With HSE06, we obtain for Pt₂Mg₃ [P-3m1] a unit cell volume of 92.38 Å³ and a number of atoms in the cell of 5.
With r²SCAN, we obtain for Mn₆GeSi [P4/mmm] a conventional cell volume of 99.44 Å³, a number of formula units Z of 1 and a volume per atom of 12.43 Å³.
With r2SCANh, we obtain for ordered In₀.₂Al₀.₈As₀.₈Sb₀.₂ [R3m] a unit cell volume (hexagonal axes, 30 atoms) of 751.1 Å³.
Calculations on wurtzite boron phosphide [P6₃mc] with r2SCAN+rVV10 yield a unit-cell volume (Z = 2) of 46.40 Å³ and a volume per atom of 11.60 Å³.
Calculations on Zn₄PF₅ [P2₁] with r2SCAN+rVV10 yield a unit cell volume (80 atoms) of 1050 Å³.
With LDA, we obtain for MnCoSi [P6₃/mmc] a unit-cell volume of 63.74 Å³, a number of formula units Z of 2 and a volume per atom of 10.62 Å³.
With PET-MAD-S 1.6 (machine-learned potential), we obtain for Si7GeC3Sn3 [Cm] a cell volume (Z = 2) of 506.5 Å³.
Calculations on NbWO₄ [Cmmm] with PBE yield a cell volume (12 atoms) of 139.4 Å³.
Calculations on KTbO2 [P63/mmc] with r2SCAN+rVV10 yield a unit cell volume (Z = 2) of 128.2 Å³.
Calculations on NbCo₄Ga₃ [Im-3m] with r²SCAN yield a cell volume V of 200.8 Å³ and a number of atoms in the cell of 16.
Calculations on NaSrAlH6 [F-43m] with r2SCANh yield a unit cell volume of 401.8 Å³, a number of formula units Z of 4 and a volume per atom of 11.16 Å³.
Calculations on CrMnIr₂B₂ [Amm2] with PBE yield a conventional cell volume (Z = 6) of 394.6 Å³ and a volume per atom of 10.96 Å³.
With r2SCAN+U, we obtain for FrMn(HSO₄)(SO₄)·2H₂O [P1] a unit cell volume of 243.2 Å³, a number of atoms in the cell of 19 and a volume per atom of 12.80 Å³.
Calculations on rock-salt magnesium selenide with PBEsol+D3 yield a unit-cell volume of 161.9 Å³ and a number of atoms in the cell of 8.
Calculations on KNaNiP [P21/m] with r2SCAN+rVV10 yield a conventional cell volume of 218.6 Å³ and a number of atoms in the cell of 8.
Calculations on orthorhombic ZnSnN2 [Pna21] with HSE06 yield a conventional cell volume of 215.2 Å³, a number of atoms in the cell of 16 and a volume per atom of 13.45 Å³.